DFT results

According to r²SCAN, NaNbO2 (P6_3/mmc, no. 194) has a density of 5.64 g/cm³, an energy above competing phases of -88 meV/atom and a cohesive energy of 5.76 eV/atom.

At the PET-MAD-S 1.6 (machine-learned potential) level, cadmium cyanamide (R-3m, no. 166) (at 5 gigapascals) shows a mean lattice thermal conductivity at 300 K of 8.175 W/(m K), a lattice thermal conductivity across the c axis at 300 K of 8.468 W/(m K), a lattice thermal conductivity along the c axis at 300 K of 7.590 W/(m K) and a mean lattice thermal conductivity at 300 K with a single isotope of each element of 8.269 W/(m K).

According to r²SCAN+rVV10, RbGeBr3 (I4/mcm) has a net moment of 0.00 μB/atom.

According to WC, ordered Cd0.25Zn0.75O (Cm, no. 8) has an energy of formation of -1.41 eV/atom.

At the r²SCAN level, Ra2PdZrO6 (R-3m) shows a density of 8.12 g/cm³, an energy above competing phases of 65 meV/atom and a cohesive energy of 5.47 eV/atom.

At the r²SCAN+rVV10 level, Au2ReBr6 (I4/m) shows a largest atomic moment of 1.86 μB, a magnetisation of 0.00 T and a lead of parallel spins over the best other order of -14 meV per magnetic atom.

At the r²SCAN+rVV10 level, niobium oxyphosphate (C2, no. 5) shows a density of 4.09 g/cm³, an energy above competing phases of 17 meV/atom and a cohesive energy of 6.22 eV/atom.

According to r²SCAN+D4, CuHgSCl (P2/m) has an energy of formation of -0.50 eV/atom.